Compound & Case & Method & Remark & Result \\
\hline
amorphous Te$_{33.33}$O$_{66.67}$ (at.%) & Cu$_{\mathrm{i}}$ defect & HSE & this method failed its lab check; a learned potential made the glass; the carrier often lies away from the defect & σ of ε(+3/+2) − E$_{VBM}$ over sites 0.51 eV; σ of ε(+3/+1) − E$_{VBM}$ over sites 0.21 eV \\
amorphous Nb$_{28.57}$O$_{71.43}$ (at.%) & Ag$_{\mathrm{i}}$ defect & HSE & this method failed its lab check; a learned potential made the glass & σ of ε(+3/+2) − E$_{VBM}$ over sites 0.59 eV; σ of ε(+2/+1) − E$_{VBM}$ over sites 0.41 eV; σ of ε(+3/+1) − E$_{VBM}$ over sites 0.17 eV \\
amorphous HfO2 & Nb on Hf's site & HSE & this method failed its lab check; a learned potential made the glass & σ of ε(+1/0) − E$_{VBM}$ over sites 0.18 eV; σ of ε(0/-1) − E$_{VBM}$ over sites 0.18 eV \\
amorphous Al$_{25}$Si$_{12.5}$O$_{62.5}$ (at.%) & Cu$_{\mathrm{i}}$ defect & HSE & this method failed its lab check; a learned potential made the glass; HSE06 spreads holes too much in silica & σ of ε(+2/+1) − E$_{VBM}$ over sites 0.32 eV; σ of ε(+1/0) − E$_{VBM}$ over sites 0.33 eV; σ of ε(0/-1) − E$_{VBM}$ over sites 0.60 eV; σ of ε(+1/-1) − E$_{VBM}$ over sites 0.31 eV \\